TiRuAl2 (space group F-43m, no. 216) by DFT-r2SCAN → mean electron effective mass 0.44 electron masses
BeMnAl2O6 (space group P21) by r²SCAN+U → volume 8.5 Å³ per atom
HfWC2 (space group R-3m, no. 166) by DFT-r2SCAN → theoretical band gap 0.00 eV
HfTaC2 (space group P-3m1, no. 164) by DFT-PBE → density of states within about 0.2 eV of the Fermi level 0.285 states/eV per atom, mean Fermi velocity 6.159 10⁵ m/s
β-Li2TiO3 (space group C2/c) by r²SCAN+U → density 3.44 g/cm³, energy above competing phases -55 meV/atom [expt.: density 3.42 g/cm³]
PaTe2 (space group P-3m1) by r²SCAN+D4 → volume 38.2 Å³ per atom
K3Cd4As4 (space group I4/mmm) by DFT-r2SCAN → density 4.87 g/cm³, energy above competing phases 37 meV/atom, cohesive energy 2.12 eV/atom, states at Fermi level 0.25 per eV per atom
IrBe (space group Pm-3m, no. 221), (310) slab by DFT-r2SCAN → surface energy 2.71 J/m²
C3HSe (space group Cmcm, no. 63) by r²SCAN+D4 → density 2.61 g/cm³, energy above competing phases 353 meV/atom
α-MoB2 (space group P6/mmm) by DFT-r2SCAN → width of the hyperbolic range of photon energy 0.00 eV, chroma C* 5, lightness L* 90, redness a* -2, yellowness b* 5, least plasma energy over polarisations 8.06 eV
TiBiFe2O6 (space group R3, no. 146), +2% biaxial strain in the (0001) plane by DFT-PBEsol → theoretical band gap 0.00 eV
Li3Cu (space group Pm-3m) by PET-OMAD-S (machine-learned potential) → bulk modulus 27 GPa